Simulation summary

ordered YGe0.25Si0.75 (Pmm2, #25)
functional: r²SCAN, with independent particles
extinction coefficient κ of the film at a wavelength of 365 nm: 2.47
index of refraction of the film at 365 nm: 2.88

tetragonal CrO2(100) on tetragonal NbP(001)
functional: r²SCAN+rVV10
shortest interfacial contact distance: 1.94 Å